1. Mg8SnSi3 (space group Pm-3m): r2SCAN (remark: doubtful: it includes the strain energy of another functional's geometry) energy of mixing from Mg2Si and Mg2Sn in the Fm-3m structure 16.92 meV/atom